Computed values

Within BSE on r2SCAN, (S₁₂)(CO₂) in R-3m, No. 166 is found to have a X-ray linear dichroism (XLD) at the oxygen K edge of 9.31 Mb and an E_CBM − E_peak for the first O K-edge XANES peak (BSE) of 3.0 eV.